Task: estimate the DFT-r2SCAN result for Cs2SnGe3O9 (P63/m) (at 600 K).
Answer: cubic forces at classical thermal displacements percent of harmonic 23, four phonon percent of heat carrying phonons scattering 31 and tunnelling percent of conductivity 49

Q: What does r2SCAN+rVV10 give for I2S2Ti (C2/m)?
A: The mean electron mass is 3.00 m_e.

Task: estimate the DFT-r2SCAN result for zinc manganese oxide (Zn3MnO4) (Pmmm).
Answer: transverse speed of sound in a polycrystal 3.234 km/s and elastic Debye temperature 501.5 K

Task: estimate the DFT-r2SCAN result for lanthanum nickel germanide (La12Ni6Ge) (Im-3).
Answer: plasma frequency 2.01 eV, rms Fermi velocity 2.00 ×10⁵ m/s and resistivity times mean free path 26.8 ×10⁻¹⁶ Ω m²

Q: What does HSE06+BSE give for Br3Li6N (P-3m1)?
A: The binding energy of the lowest direct exciton is 0.507 eV, the energy of the lowest bright exciton is 2.684 eV and the refractive index at 589 nm with excitons is 2.186.

Q: What does r2SCAN+rVV10 with HSE06 band edges give for tetragonal AlInP2(112) [zincblende (110)]/tetragonal ZnSiAs2(110), lattice match 3 (remark: not checked against measurements)?
A: The valence offset (film less substrate) is -0.52 eV and the conduction offset (film less substrate) is -0.03 eV.

Task: estimate the DFT-r2SCAN result for calcium nickel palladium arsenide (Ca2NiPd3As4) (P-4m2).
Answer: volume 18.5 Å³/atom

Q: What does DFT-r2SCAN give for beta-zinc orthoarsenite?
A: The bulk over shear modulus is 1.87, the longitudinal sound speed is 3.60 km/s, the transverse sound speed is 2.01 km/s, the mean sound speed is 2.24 km/s, the Debye temperature is 268 K and the minimum lattice thermal conductivity is 0.68 W/(m K).

Task: estimate the DFT-r2SCAN result for TaPtAl (F-43m) (at 300 K).
Answer: median free path (heat carriers) 160 nm, median speed (heat carriers) 2.3 km/s and median lifetime (heat carriers) 68 ps

Q: What does rMS-RPBEl give for PbGe3 (R3m)?
A: The density of states within about 0.2 eV of the Fermi level is 0.121 states/eV per atom.

Q: What does MACE-MPA-0 (machine-learned potential) give for beryllium zinc selenide (BeZnSe2) (Pmc21)?
A: The lowest optical phonon at the zone centre (negative if imaginary) is 62.66 cm⁻¹.

Q: What does DFT-r2SCAN give for the (10-10) surface of titanium tungsten oxide (Ti2WO6) (P-31m) (top layer TiO2, then WO2)?
A: The tensile surface stress averaged over directions is 0.2 N/m.